Formula	Space group	Functional	Remark	Result
VP2O7	Fdd2	r2SCAN+U	-	unit cell volume 1028 Å³; number of formula units Z 8
Co5In	P-62m	SevenNet-0 (machine-learned potential)	-	unit cell volume (6 atoms) 75.19 Å³
Ta5Pd3Se	P4/nmm	DFT-r2SCAN	-	unit cell volume 314.3 Å³; number of atoms in the cell 18
Na2ScTiO4	P2/m	DFT-PBEsol	-	unit cell volume 88.60 Å³; number of formula units Z 1
Na2SnGeBr6	R3	DFT-HSE06	doubtful: the cell's symmetry or starting geometry may have kept it from a lower structure	unit cell volume (hexagonal axes) 948.2 Å³; number of formula units Z 3
SrPbTi2O6	Fm-3m	MACE-MPA-0 (machine-learned potential)	-	unit cell volume 497.0 Å³; number of atoms in the cell 40
GdB2	P6/mmm	DFT-r2SCAN	-	unit cell volume 37.32 Å³; number of atoms in the cell 3; volume per atom 12.44 Å³
Ni2Zn2Ta2O9	P-3c1	PBE+U	-	unit cell volume 334.5 Å³; number of atoms in the cell 30; volume per atom 11.15 Å³
YOCl	R-3m	r2SCAN+D4	-	unit cell volume (hexagonal axes, Z = 6) 349.2 Å³
MgSiSb2	R-3m	PET-OMAD-S (machine-learned potential)	-	unit cell volume (hexagonal axes) 282.2 Å³; number of formula units Z 3
C7H7BrN2S	P-1	r2SCAN+D3(BJ)	-	unit cell volume 418.5 Å³; number of formula units Z 2
AgAl3	P4/nmm	EAM (force field)	-	unit cell volume (8 atoms) 133.1 Å³
ScCu2InO4	C2/m	PBEsol+U	-	unit cell volume 213.2 Å³; number of formula units Z 2; volume per atom 13.33 Å³
Ba2LaMnTe5	Cmc2_1	r2SCAN+rVV10	-	unit cell volume (Z = 4) 1310 Å³
In3GaAs4	P3m1	DFT-r2SCAN	-	unit cell volume 216.7 Å³; number of formula units Z 1; volume per atom 27.09 Å³
NbP	I4_1md	SevenNet-l3i5 (machine-learned potential)	-	unit cell volume (8 atoms) 129.0 Å³